Computed values

monoclinic La$_{3}$SbO$_{3}$ [C2/m, monoclinic], 600 K by r2SCAN -> frequency below which heat is carried in 100 nm grains (50%) 52 cm-1, frequency below which heat is carried in 100 nm grains (90%) 152 cm-1
cubic Pr$_{3}$Au$_{3}$Bi$_{4}$ [I$\bar{4}$3d, cubic], 600 K by r2SCAN+rVV10 -> frequency below which heat is carried in 100 nm grains (50%) 28 cm-1, frequency below which heat is carried in 100 nm grains (90%) 61 cm-1
NbO2 [C2/m], at 300 K by r2SCAN -> frequency below which heat is carried in 100 nm grains (50%) 104 cm-1, frequency below which heat is carried in 100 nm grains (90%) 271 cm-1
orthorhombic cadmium orthoborate [Pnnm, orthorhombic], 600 K by r2SCAN -> frequency below which heat is carried in 100 nm grains (50%) 60 cm-1, frequency below which heat is carried in 100 nm grains (90%) 270 cm-1
orthorhombic Ba$_{2}$ZnBi$_{2}$ [Ibam, orthorhombic], 300 K by r2SCAN+rVV10 -> frequency below which heat is carried in 100 nm grains (50%) 34 cm-1, frequency below which heat is carried in 100 nm grains (90%) 72 cm-1
ZnMnCrS4 [Imma], at 300 K by r2SCAN -> frequency below which heat is carried in 100 nm grains (50%) 74 cm-1, frequency below which heat is carried in 100 nm grains (90%) 177 cm-1
monoclinic OsSbS [P2$_{1}$/c, monoclinic], 300 K by r2SCAN -> frequency below which heat is carried in 100 nm grains (50%) 98 cm-1, frequency below which heat is carried in 100 nm grains (90%) 153 cm-1
monoclinic Sr$_{2}$Cu$_{2}$HfS$_{5}$ [C2/m, monoclinic], 300 K by r2SCAN -> frequency below which heat is carried in 100 nm grains (50%) 59 cm-1, frequency below which heat is carried in 100 nm grains (90%) 127 cm-1